Simulation summary

orthorhombic NaAcPb2S4 [Cmme, orthorhombic] by BEEF-vdW (remark: doubtful: it includes the strain energy of another functional's geometry) → energy per atom referenced to the I4/mmm atomic arrangement 19.53 meV per atom